Simulation summary

1. Cu6ZnSn (Pmm2): r²SCAN unit cell volume 103.6 Å³, number of atoms in the cell 8
2. ordered GaSe<sub>0.5</sub>S<sub>0.5</sub> (Pmn2<sub>1</sub>, orthorhombic): GGA-PBE conventional cell volume 204.0 Å³, number of atoms in the cell 8
3. scheelite-type CaSeO<sub>4</sub>: r²SCAN unit-cell volume (Z = 4) 297.1 Å³
4. Sr<sub>2</sub>N<sub>2</sub>Cl (C2/c, monoclinic): GGA-PBEsol unit cell volume (Z = 4) 384.8 Å³, volume per atom 19.24 Å³
5. InNb<sub>3</sub>O<sub>9</sub> (P2<sub>1</sub>, monoclinic): r2SCAN+rVV10 volume of the unit cell 310.4 Å³, number of atoms in the cell 26
6. BaAgSi (Immm): r²SCAN unit cell volume 337.1 Å³, number of formula units Z 4, volume per atom 28.09 Å³
7. InGa<sub>2</sub>As<sub>2</sub>Sb (I-4m2, tetragonal): GGA-PBEsol unit-cell volume 317.1 Å³, number of atoms in the cell 12, volume per atom 26.43 Å³
8. W (Im-3m): LDA unit cell volume 30.71 Å³, number of atoms in the cell 2